| Crystal | Symmetry | Method | Remark | Result |
|---|---|---|---|---|
| orthorhombic IInO | #59 | rev-vdW-DF2 | - | total spin moment per formula unit 0.00 μB |
| tetragonal NbSiTb | #129 | PBEsol | another spin order may be lower | magnetic moment 6.57 μB per formula unit |
| monoclinic Ba2Cu2HfS5 | #12 | r²SCAN+rVV10 | - | net magnetic moment 0.00 μB/formula unit |
| CdBeSiTe4 | I-4 | r²SCAN+rVV10 | - | total moment μ_tot 0.00 μB per formula unit |
| orthorhombic N4Nb3 | #63 | r²SCAN | - | total moment μ_tot 0.00 μB per formula unit |
| rhombohedral AsBrSn2 | #166 | r²SCAN+rVV10 | - | net moment per formula unit 0.00 μB |
| orthorhombic CoLi2Sn5 | #24 | r²SCAN | - | magnetic moment 0.00 μB per formula unit |
| triclinic CKO3 | #2 | PBEsol | - | total spin moment per formula unit 0.00 μB |